At the r2SCAN with spin–orbit coupling level, holes in Ag3Bi3TiS8 (R-3m) (remark: The undoped crystal's own electrons and holes change the coefficient by 10 μV/K or more up to 10¹⁸ per cm³ at 600 K and up to 10¹⁹ at 900 K, and the second set's often at heavier doping and lower temperature too. Those values hang on the gap, and on giving electrons and holes the same relaxation time. r2SCAN usually makes a gap too narrow. HSE06 gives these bands a gap of 0.89 eV) shows a thermopower at 300 K for a doping level of 1e+18 cm⁻³ of 437 uV/K, a thermopower at 300 K for a doping level of 1e+19 cm⁻³ of 246 uV/K, a thermopower at 300 K for a doping level of 1e+20 cm⁻³ of 104 uV/K and a thermopower at 300 K for a doping level of 1e+21 cm⁻³ of 25 uV/K.